Computed values

## TiGeO4 (Pmc21, No. 26), Se on the O site (Se_O) (next to 2 Ge and 1 Ti), 1-in-16 replacement
hybrid DFT (HSE06) results
remark: doubtful: it includes the strain energy of another functional's geometry
ΔE_sub: 2.83 eV